First-principles data

Calculations on Ac2CuSbSe5 (Pnma) with r2SCAN+rVV10 yield a wavenumber of the softest optical phonon of 34 cm-1 and an ω_max(Γ) with LO–TO splitting of 236 cm-1.